Formula	Space group	Theory	Remark	Result
Y3O3Se	R-3	r2SCAN	-	conventional cell volume (hexagonal axes, 42 atoms) 759.8 Å³; volume per atom 18.09 Å³
AlInN2	P-4m2	PBEsol	-	conventional cell volume 51.08 Å³; number of atoms in the cell 4
PtNi5Al6	Cmmm	MACE-MPA-0 (machine-learned potential)	-	conventional cell volume (24 atoms) 299.7 Å³
Ba$_{3}$Ca(PF$_{6}$)$_{8}$	Fmm2	HSE06+D3	-	conventional cell volume 3540 Å³; number of formula units Z 4
platinum ditelluride	Fd-3m	r2SCAN	-	conventional cell volume (48 atoms) 1421 Å³
Sc13Ge16	Cmcm	r2SCAN	-	conventional cell volume 2203 Å³; number of formula units Z 4
scandium tantalate	Pmn2$_{1}$	SevenNet-0+D3(BJ) (machine-learned potential)	-	conventional cell volume 237.5 Å³; number of atoms in the cell 12; volume per atom 19.79 Å³
TiNbAl2	Pmn21	HSE12s	-	conventional cell volume 129.5 Å³; number of formula units Z 2; volume per atom 16.19 Å³
rhombohedral bismuth telluride	-	PBE	-	conventional cell volume (hexagonal axes, 15 atoms) 553.6 Å³
LiVO3	C2/c	r²SCAN+rVV10	-	conventional cell volume (Z = 8) 399.2 Å³; volume per atom 9.980 Å³
TiWSSe$_{3}$	P3m1	rVV10	-	conventional cell volume (6 atoms) 127.7 Å³
HoH2Br	R-3m	r²SCAN+rVV10	-	conventional cell volume (hexagonal axes) 364.8 Å³; number of formula units Z 6
chalcopyrite CuGaSe2	I-42d	r²SCAN+D3(BJ)-ATM	-	conventional cell volume (Z = 4) 344.8 Å³
Nb$_{5}$W$_{4}$	P-3m1	PBEsol	-	conventional cell volume 148.8 Å³; number of formula units Z 1; volume per atom 16.54 Å³
GaAl7N4As4	R3m	PET-OMAD-S (machine-learned potential)	-	conventional cell volume (hexagonal axes, 48 atoms) 764.1 Å³; volume per atom 15.92 Å³
LaAgSeI$_{2}$	R-3m	r²SCAN+rVV10	-	conventional cell volume (hexagonal axes) 1076 Å³; number of formula units Z 6; volume per atom 35.88 Å³
Mo3WSe4S4	Cm	rVV10	-	conventional cell volume 480.8 Å³; number of formula units Z 2; volume per atom 20.03 Å³
B$_{2}$NSb	P3m1	revTPSS	-	conventional cell volume (Z = 1) 47.59 Å³
Cu$_{2}$ZnHfTe$_{4}$	P-42m	r²SCAN+rVV10	-	conventional cell volume (8 atoms) 218.1 Å³; volume per atom 27.26 Å³
calcium metaborate	C2/c	r2SCAN	-	conventional cell volume (Z = 4) 307.2 Å³
copper(I) vanadate	I-42m	HSE06+D3	-	conventional cell volume (Z = 2) 182.9 Å³
Ga$_{2}$TeSe$_{2}$	Cc	r²SCAN+rVV10	-	conventional cell volume 533.4 Å³; number of atoms in the cell 20
spinel Tm$_{2}$CdS$_{4}$	-	r2SCAN	-	conventional cell volume 1371 Å³; number of formula units Z 8
Y2AgP2O	C2/m	PBEsol	-	conventional cell volume (24 atoms) 430.8 Å³; volume per atom 17.95 Å³
TiNbAl$_{6}$	P4/mmm	r2SCAN	-	conventional cell volume 125.7 Å³; number of formula units Z 1; volume per atom 15.71 Å³
MgSnSi$_{2}$O$_{7}$	C2	PBEsol	-	conventional cell volume 250.7 Å³; number of formula units Z 2; volume per atom 11.40 Å³
HoPO4	I41/amd	BLYP	-	conventional cell volume 298.1 Å³; number of formula units Z 4; volume per atom 12.42 Å³
YNiBi	P6$_{3}$/mmc	mBEEF	-	conventional cell volume 132.6 Å³; number of formula units Z 2; volume per atom 22.10 Å³
RuCu$_{3}$Al$_{8}$	C222	PBEsol	-	conventional cell volume (24 atoms) 356.1 Å³
Ca$_{3}$Sc$_{2}$O$_{7}$	I4/mmm	r2SCAN	-	conventional cell volume 325.1 Å³; number of formula units Z 2
ordered PbTe$_{0.5}$S$_{0.5}$	Fmmm	SevenNet-0 (machine-learned potential)	doubtful: it relaxed to a cell whose proportions differ from the given one's by over 8%	conventional cell volume 975.5 Å³; number of atoms in the cell 32; volume per atom 30.49 Å³
Li7Si2	C2/m	PBE	-	conventional cell volume (18 atoms) 272.5 Å³